{"compound": "Sr5Al5Sb", "space_group": "P-6m2", "method": "r2SCAN meta-GGA", "plasmonic quality −ε1/ε2 at 633 nm": 0.10, "sunlight absorbed by an opaque piece [%]": 47, "daylight through a 10 nm film [%]": 28, "width of hyperbolic range [eV]": 0.00, "mean interband ε2 from 800 to 2500 nm": 26}